Calculated properties

Within r2SCAN+rVV10, BiSe2 in C2/m, no. 12 is found to have an electron mass in a direction 5° away from the perpendicular to the b–c plane of 0.13 mₑ, an electron effective mass along b of 0.23 mₑ and an effective electron mass at 5° to the c direction of 0.43 mₑ.
BiICl4 in C2/c, no. 15 was studied in r2SCAN+rVV10, where its electron effective mass at 2° from [101] equals 0.59 mₑ, its electron effective mass along b equals 4.5 mₑ and its electron effective mass at 8° from [10−1] equals 12 mₑ.
Cs2S2O8 in P21/c, no. 14 was studied in r²SCAN, where its electron mass 6° off the a-axis equals 12 mₑ.
Within r²SCAN, LaBa2SbO6 in C2/m, no. 12 is found to have an electron mass 17° off the a-axis of 0.58 mₑ, an electron effective mass along a direction 17° from the reciprocal axis c* of 0.71 mₑ and an electron effective mass along b of 0.73 mₑ.
Ag2S2O7 in P-1 was studied in r²SCAN, where its effective mass of electrons at an angle of 27° to the crystallographic b axis equals 0.50 mₑ, its electron mass 23° off the a-axis equals 0.51 mₑ and its electron effective mass along a direction 22° from the reciprocal axis c* equals 0.53 mₑ.
Within r2SCAN+rVV10, C7H2N4O4 in P21/c is found to have an effective electron mass at 10° to the c direction of 1.6 mₑ, an electron effective mass along b of 4.2 mₑ and an electron mass in a direction 10° away from the perpendicular to the b–c plane of 6.7 mₑ.
Cs3ZrOF5 in I4mm was studied in r²SCAN, where its effective mass of electrons in the (001) plane equals 0.52 mₑ and its electron m* (∥ c) equals 0.46 mₑ.
MnLaBaTe4 in P21/m, no. 11 was studied in r2SCAN+rVV10, where its electron effective mass along b equals 0.054 mₑ, its effective electron mass at 5° to the c direction equals 12 mₑ and its electron mass in a direction 5° away from the perpendicular to the b–c plane equals 37 mₑ.
NbNa2Br6 in R-3, no. 148 was studied in r2SCAN+rVV10, where its effective mass of electrons in the (001) plane equals 3.4 mₑ and its electron m* (∥ c) equals 2.4 mₑ.
RbKVSeS2 in C2/m was studied in r2SCAN+rVV10, where its electron mass in a direction 19° away from the perpendicular to the b–c plane equals 1.4 mₑ, its effective electron mass at 19° to the c direction equals 4.0 mₑ and its electron effective mass along b equals 6.7 mₑ.
Within r²SCAN, AgLiKF6 in C2, no. 5 is found to have an electron effective mass at 2° from [101] of 22 mₑ and an electron effective mass along b of 25 mₑ.
Sc2O2S in P63/mmc, no. 194 was studied in r²SCAN, where its effective mass of electrons in the (001) plane equals 0.72 mₑ and its electron m* (∥ c) equals 1.2 mₑ.
Mn2P2O7 in P21/c, no. 14 was studied in r2SCAN+U, where its effective electron mass at 6° to the c direction equals 0.47 mₑ, its electron effective mass along b equals 0.48 mₑ and its electron mass in a direction 6° away from the perpendicular to the b–c plane equals 0.52 mₑ.